Within WC, infinite-layer CaFeO$_{2}$ in P4/mmm is found to have a cell volume V of 46.01 Å³ and a number of formula units Z of 1.
Within AM05, CdHgZn$_{2}$Se$_{4}$ in P3m1 is found to have a cell volume V of 205.4 Å³ and a number of formula units Z of 1.
Within GGA-PBE, Ta$_{2}$MoCo in Fm$\bar{3}$m is found to have a cell volume V (16 atoms) of 251.3 Å³.
Within GGA-PBEsol, Sr$_{2}$BiNbO$_{6}$ in P4/mmm is found to have a cell volume V (Z = 1) of 149.9 Å³.
Within MACE-MPA-0 (machine-learned potential), Ag$_{2}$CuAl in Pmmm is found to have a cell volume V of 62.53 Å³ and a number of atoms in the cell of 4.
RbBa$_{2}$TaO$_{5}$ in Immm was studied in MACE-MPA-0+D3(BJ) (machine-learned potential), where its cell volume V (18 atoms) equals 327.7 Å³.
Within HSE06, Ba$_{3}$Ti$_{2}$Nb$_{2}$O$_{12}$ in R3m is found to have a cell volume V (hexagonal axes, Z = 6) of 1555 Å³.
Within MACE-MPA-0 (machine-learned potential), CaNbO3 in R3c is found to have a cell volume V (hexagonal axes, 30 atoms) of 384.6 Å³ and a volume per atom of 12.82 Å³.
Within GGA-PBEsol, Li2PdO2 in Immm is found to have a cell volume V of 102.4 Å³ and a number of atoms in the cell of 10.
Within r²SCAN, Sr2SnGe2 in Cmmm is found to have a cell volume V of 282.3 Å³ and a number of formula units Z of 2.
Within GGA-PBE, IrSiSb in P2$_{1}$3 is found to have a cell volume V of 242.3 Å³ and a number of atoms in the cell of 12.
fluorite CaF$_{2}$ was studied in r²SCAN, where its cell volume V equals 160.9 Å³, its number of formula units Z equals 4 and its volume per atom equals 13.41 Å³.
MnBi in Cmcm was studied in revPBE, where its cell volume V equals 196.3 Å³ and its number of atoms in the cell equals 8.
Within r²SCAN, Cu$_{2}$C in Cmmm is found to have a cell volume V (Z = 4) of 132.7 Å³.
Within GGA-PBEsol, ordered Zr$_{0.5}$Ti$_{0.5}$O$_{2}$ in C2/m is found to have a cell volume V (24 atoms) of 307.0 Å³.
CsOsF$_{6}$ in R$\bar{3}$m was studied in HISS, where its cell volume V (hexagonal axes, 24 atoms) equals 469.1 Å³ and its volume per atom equals 19.54 Å³.
Hf$_{5}$Fe$_{4}$Ge in P4/mmm was studied in MACE-MPA-0 (machine-learned potential), where its cell volume V equals 161.1 Å³ and its number of formula units Z equals 1.
hexagonal WC in P-6m2 was studied in BEEF-vdW, where its cell volume V equals 21.10 Å³ and its number of formula units Z equals 1.
Within r²SCAN, AgIrF$_{6}$ in R$\bar{3}$ is found to have a cell volume V (hexagonal axes) of 348.2 Å³, a number of atoms in the cell of 24 and a volume per atom of 14.51 Å³.
Within BEEF-vdW, PdSn$_{2}$ in I4$_{1}$/acd is found to have a cell volume V of 1113 Å³ and a number of atoms in the cell of 48.
Within PET-OMat-S (machine-learned potential), MgCdTe2 in P4/mmm is found to have a cell volume V of 111.7 Å³ and a number of formula units Z of 1.
Mg$_{4}$CdZnO$_{6}$ in P2/m was studied in GGA-PBEsol, where its cell volume V (Z = 1) equals 120.8 Å³.
Within r²SCAN, Zr$_{2}$NbH$_{6}$ in I4/mmm is found to have a cell volume V of 157.0 Å³ and a number of atoms in the cell of 18.
NaAlW2O8 in P-3m1 was studied in LDA, where its cell volume V (Z = 1) equals 160.4 Å³.